First-principles data

crystal; space group; theory; result
KTaCl6; C2/m; r2SCAN+rVV10; energy above the convex hull of competing phases 12 meV atom⁻¹
SrCaPd2H4; P4/mmm; r²SCAN; energy above the convex hull of competing phases 28 meV atom⁻¹
Cs2NiI4; I4/mmm; r2SCAN+rVV10; energy above the convex hull of competing phases 43 meV atom⁻¹
Li6Si2O7; P-42_1m; r²SCAN; energy above the convex hull of competing phases 16 meV atom⁻¹
Tc2RuSi2; I4/mmm; r²SCAN; "energy above the convex hull of competing phases 7 meV atom⁻¹; DOS(EF) 0.40 per eV per atom"
Ir2AsPS2; P2_1; r²SCAN; "energy above the convex hull of competing phases 17 meV atom⁻¹; cohesive energy Ec 5.18 eV atom⁻¹"
FeTi2VO7; P-1; r2SCAN+U; energy above the convex hull of competing phases 21 meV atom⁻¹
Na2Ba2OTe2; I4/mmm; r2SCAN+rVV10; energy above the convex hull of competing phases 22 meV atom⁻¹